Formula  Space group  Method  Cohesive energy E_coh from ACFDT-RPA [eV per atom]  Formation energy E_f at the RPA level [eV per atom]  experiment
8H-ZnS  P63mc  the RPA on formation and cohesion (on r2SCAN's orbitals)  2.95  -1.03  ZnS (phase not stated): cohesive energy = 3.18 eV per atom (bulk 3D crystal); ZnS (sphalerite, F-43m): formation enthalpy = -205.98 kJ/mol (298.15 K)
tetragonal ordered AgGa₀.₅Al₀.₅S₂  I4̄, #82  the RPA on formation and cohesion (on r2SCAN's orbitals)  3.59  -0.80  -